DFT results

Crystal & Symmetry & Case & Method & Remark & Result \\
\hline
beta-Ga$_{2}$O$_{3}$ & - & F–O defect pair ($\mathrm{F_{O}}$–$\mathrm{O_{i}}$) & r2SCAN & F_O–O_i(0) has rearranged away from the named sites; F_O–O_i(-1) has rearranged away from the named sites & metastable transition level above valence band (0/-1) 0.68 eV \\
monoclinic ZrO$_{2}$ & P2$_{1}$/c & Ca–Mg defect pair ($\mathrm{Ca_{Zr}}$–$\mathrm{Mg_{Zr}}$) & r2SCAN & - & metastable transition level above valence band (-3/-4) 1.13 eV \\
m-HfO$_{2}$ & - & In–La defect pair ($\mathrm{In_{Hf}}$–$\mathrm{La_{Hf}}$) & PBE0 & - & metastable transition level above valence band (-1/-2) 1.68 eV \\
corundum (Al$_{2}$O$_{3}$) & - & Mg–Si defect pair ($\mathrm{Mg_{Al}}$–$\mathrm{Si_{Al}}$) & HSE06 & - & metastable transition level above valence band (0/-1) 8.04 eV; metastable transition level below conduction band (0/-1) 0.07 eV; metastable transition level above valence band (-1/-2) 6.68 eV; metastable transition level below conduction band (-1/-2) 1.43 eV \\
ZnGaInO$_{4}$ & P2/m & Ga–N defect pair ($\mathrm{Ga_{Zn}}$–$\mathrm{N_{O}}$), ordered arrangement of the alloy atoms & HSE06 & - & metastable transition level above valence band (+3/+2) 0.43 eV; metastable transition level below conduction band (+3/+2) 2.55 eV; metastable transition level above valence band (+2/+1) 0.14 eV; metastable transition level below conduction band (+2/+1) 2.85 eV \\
ZrHfO$_{4}$ & Pc & F–Si defect pair ($\mathrm{F_{O}}$–$\mathrm{Si_{Hf}}$), ordered arrangement of the alloy atoms & r2SCAN & some electrons of F_O–Si_Hf(-3) may be the host's own & metastable transition level above valence band (-3/-4) 4.73 eV \\